| Compound | Space group | Functional | E(VB) − E(VB−1) in the spin channel of the valence-band maximum [eV] |
|---|---|---|---|
| Cu₃Zn₃(AsO₄)₄ | P2₁/c, no. 14 | r2SCAN | 0.00 |